According to SevenNet-l3i5+D3(BJ) (machine-learned potential), Ba2ScO3F (space group P4/nmm) has an E$_{form}$ of -3.35 eV atom⁻¹.
At the r2SCAN meta-GGA level, GaRh$_2$La$_4$ (space group Cc) shows an E$_{form}$ of -0.67 eV atom⁻¹.
At the optB88-vdW level, chalcopyrite CdSnP2 (space group I-42d) shows an E$_{form}$ of -0.09 eV atom⁻¹. When it is measured, the formation enthalpy is -89.8 kJ/mol.
According to optB88-vdW, PdTiGe (space group Pnma) (remark: doubtful: it includes the strain energy of another functional's geometry) has an E$_{form}$ of -0.62 eV atom⁻¹.
According to N12, tetragonal scheelite VBiO$_4$ (space group I4$_1$/a) (remark: doubtful: it includes the strain energy of another functional's geometry) has an E$_{form}$ of -1.93 eV atom⁻¹.
At the r2SCAN meta-GGA level, Ba3V4O13 (space group C2/c) shows an E$_{form}$ of -2.96 eV atom⁻¹.
According to MACE-MPA-0 (machine-learned potential), Cu$_2$ScCaGe$_2$ (space group P$\bar{3}$m1) has an E$_{form}$ of -0.57 eV atom⁻¹.
According to PET-OMat-S (machine-learned potential), a sheet of TiSn3S2Se6 (space group Cm) (1 layer) (remark: doubtful: it includes the strain energy of another functional's geometry) has an E$_{form}$ of -0.52 eV atom⁻¹.